First-principles data

Ga3Mg (Pm-3m) by G₀W₀@r2SCAN → G0W0 electron lifetime at 2 eV 12.2 fs, mean free path for inelastic scattering of 2 eV electrons at the G0W0 level 18.9 nm, mean free path for inelastic scattering of 5 eV electrons at the G0W0 level 4.0 nm, τ_h at 2 eV (G₀W₀) 10.8 fs, inelastic mean free path (IMFP) of 2 eV holes from G₀W₀ 14.2 nm
Mg2PtSi2 (C2/m) by G₀W₀@r2SCAN → G0W0 electron lifetime at 2 eV 11.9 fs, mean free path for inelastic scattering of 2 eV electrons at the G0W0 level 6.7 nm, mean free path for inelastic scattering of 5 eV electrons at the G0W0 level 1.6 nm, τ_h at 2 eV (G₀W₀) 7.4 fs, inelastic mean free path (IMFP) of 2 eV holes from G₀W₀ 4.3 nm
Y4PtIn (F-43m) by G₀W₀@r2SCAN → G0W0 electron lifetime at 2 eV 3.75 fs, mean free path for inelastic scattering of 2 eV electrons at the G0W0 level 0.4 nm, mean free path for inelastic scattering of 5 eV electrons at the G0W0 level 0.1 nm, τ_h at 2 eV (G₀W₀) 2.6 fs, inelastic mean free path (IMFP) of 2 eV holes from G₀W₀ 0.5 nm